Simulation summary

orthorhombic KNa2P (Pmmn)
functional: HSE
maximum distance from P to its first-shell neighbors: 2.949 Å